{"compound": "C8H14N2O7S2", "space_group": "P2/c, no. 13", "method": "r²SCAN+rVV10", "quadrupole coupling size (S) [MHz]": 38.7, "highest NQR line (S) [MHz]": 21.3}
{"compound": "rhombohedral graphite (C)", "method": "hybrid DFT (HSE06)", "calculated band gap [eV]": 0.0, "measured": "C (diamond, Fd-3m): band gap = 5.5 eV (bulk)"}
{"compound": "Al4Ge4Te3S", "space_group": "Pm, no. 6", "system": "on the lattice of Ga4Ge4Te3S", "method": "GW (G0W0 from r²SCAN)", "calculated band gap [eV]": 1.4}
{"compound": "Ca2BiCrO6", "space_group": "Cmc21", "method": "r²SCAN+U shifted to the HSE06 gap", "calculated onset above band gap [eV]": 0.09, "onset of direct absorption at 10 per μm [eV]": 4.52, "direct absorption at 589 nm [per μm]": 0.00, "efficiency of an ideal solar cell 0.5 μm thick by direct absorption [%]": 4.8}